Compound; Space group; Theory; Result
NbVP; P-62m; r²SCAN; "imaginary part of the interband dielectric function at 3 eV 20; imaginary part of the interband dielectric function at 5 eV 10"
Ag5AuZn2; Pbam; r²SCAN; "imaginary part of the interband dielectric function at 3 eV 4.6; imaginary part of the interband dielectric function at 5 eV 3.9"
Sc2Ni2Cu; P4/mbm, No. 127; r²SCAN; "imaginary part of the interband dielectric function at 0.5 eV 78; imaginary part of the interband dielectric function at 0.75 eV 48; imaginary part of the interband dielectric function at 1 eV 32; imaginary part of the interband dielectric function at 1.25 eV 26; imaginary part of the interband dielectric function at 1.5 eV 24; imaginary part of the interband dielectric function at 2 eV 21"
Pd3Cu4Au; P4/mmm, No. 123; r²SCAN; "imaginary part of the interband dielectric function at 0.5 eV 37; imaginary part of the interband dielectric function at 0.75 eV 36; imaginary part of the interband dielectric function at 1 eV 32; imaginary part of the interband dielectric function at 1.25 eV 32; imaginary part of the interband dielectric function at 1.5 eV 27; imaginary part of the interband dielectric function at 2 eV 16"
MnRh5In4; P4/mmm, No. 123; r²SCAN; "imaginary part of the interband dielectric function at 0.5 eV 33; imaginary part of the interband dielectric function at 0.75 eV 33; imaginary part of the interband dielectric function at 1 eV 31; imaginary part of the interband dielectric function at 1.25 eV 25; imaginary part of the interband dielectric function at 1.5 eV 23; imaginary part of the interband dielectric function at 2 eV 19"
Y2Ru2Zn3; C2/m, No. 12; r²SCAN; "imaginary part of the interband dielectric function at 0.5 eV 65; imaginary part of the interband dielectric function at 0.75 eV 43; imaginary part of the interband dielectric function at 1 eV 33; imaginary part of the interband dielectric function at 1.25 eV 25; imaginary part of the interband dielectric function at 1.5 eV 27; imaginary part of the interband dielectric function at 2 eV 19"
LaIrPtP2; P4/nmm, No. 129; r²SCAN; "imaginary part of the interband dielectric function at 0.5 eV 48; imaginary part of the interband dielectric function at 0.75 eV 31; imaginary part of the interband dielectric function at 1 eV 20; imaginary part of the interband dielectric function at 1.25 eV 14; imaginary part of the interband dielectric function at 1.5 eV 13; imaginary part of the interband dielectric function at 2 eV 11"
SrIr2As2; I4/mmm, No. 139; r²SCAN; "imaginary part of the interband dielectric function at 0.5 eV 6.4; imaginary part of the interband dielectric function at 0.75 eV 11; imaginary part of the interband dielectric function at 1 eV 11; imaginary part of the interband dielectric function at 1.25 eV 12; imaginary part of the interband dielectric function at 1.5 eV 12; imaginary part of the interband dielectric function at 2 eV 12"
YCo4Si; P-6m2, No. 187; r²SCAN; "imaginary part of the interband dielectric function at 3 eV 10; imaginary part of the interband dielectric function at 5 eV 7.8"
Tl8Pb; I4/mmm, No. 139; r²SCAN; "imaginary part of the interband dielectric function at 0.5 eV 83; imaginary part of the interband dielectric function at 0.75 eV 34; imaginary part of the interband dielectric function at 1 eV 27; imaginary part of the interband dielectric function at 1.25 eV 23; imaginary part of the interband dielectric function at 1.5 eV 20; imaginary part of the interband dielectric function at 2 eV 17"
NiAuSb4; P21/c, No. 14; r²SCAN; "imaginary part of the interband dielectric function at 3 eV 18; imaginary part of the interband dielectric function at 5 eV 5.9"
Ca3Pd4P4; Pmmm, No. 47; r²SCAN; "imaginary part of the interband dielectric function at 0.5 eV 42; imaginary part of the interband dielectric function at 0.75 eV 26; imaginary part of the interband dielectric function at 1 eV 18; imaginary part of the interband dielectric function at 1.25 eV 17; imaginary part of the interband dielectric function at 1.5 eV 13; imaginary part of the interband dielectric function at 2 eV 8.9"